DFT results

With r²SCAN+U+rVV10, we obtain for SmTbMn2O6 [P21/m] (remark: 4f moments left out) a magnetic moment of 8.0 μB/formula unit.
Calculations on CoSc2 [I4/mcm, No. 140] with r²SCAN+rVV10 yield a magnetic moment of 0.00 μB/formula unit.
Calculations on Co2Si [Fm-3m, No. 225] with r²SCAN+SOC (remark: other calculations of this phase find no net moment) yield a net magnetic moment of 0.93 μB per formula unit.
Calculations on TaThN3 [Imma, No. 74] with r2SCAN meta-GGA yield a magnetic moment per formula unit of 0.00 μB.
Calculations on Ni2SiO4 spinel with revM06 (remark: other calculations of this phase find no net moment) yield a net magnetic moment of 4.00 μB per formula unit.
With r2SCAN meta-GGA, we obtain for CdZr2Mg [P4mm, No. 99] (remark: the magnetic order is undecided) a total magnetic moment of 0.13 μB per formula unit.
Calculations on KBaCo2O4 [I-4] with r²SCAN+U yield a magnetic moment of 1.00 μB/formula unit.
With rev-vdW-DF2, we obtain for PdFe4Ta [F-43m, No. 216] a net moment per formula unit of 6.37 μB.